Computed values

| crystal | space group | case | lab value | method | result |
|---|---|---|---|---|---|
| cesium rubidium chloride (Cs2RbCl3) | Cmmm | - | - | r²SCAN+rVV10 | volume 32.6 Å³/atom |
| scandium tungsten oxide (Sc2WO5) | C2/c | - | - | r²SCAN+U | density 6.08 g/cm³; energy above competing phases 74 meV/atom |
| ordered Sc2Se0.5Te2.5 | Cm | atomically thin sheet, 1 layer | - | rev-vdW-DF2 | cleavage energy 0.34 J/m2 |
| ordered AlAs0.5Sb0.5 | P-4m2 | -0.75% biaxial strain in the (001) plane | - | DFT (LDA) | hole mass (harmonic mean over directions) 0.180 m_e |
| Ag2GeS3 | Cmc21 | - | density = 4.82 g/cm³ (orthorhombic, experimental) | DFT (r2SCAN) | density 4.76 g/cm³; energy above competing phases 0 meV/atom; cohesive energy 3.38 eV/atom |
| Ba3ONBr | P3m1 | - | - | r²SCAN+rVV10 with independent particles and r²SCAN+rVV10's gap, where absorption reaches 1 per μm | photon energy at which absorption reaches 1 per μm 1.76 eV |
| sodium gold arsenide (Na2AuAs) | Cmcm | - | - | r²SCAN+rVV10 | density 6.01 g/cm³; energy above competing phases -76 meV/atom; cohesive energy 2.84 eV/atom |
| ordered ZrTe0.5Se1.5 | - | atomically thin sheet | - | RPBE | work function 4.92 eV |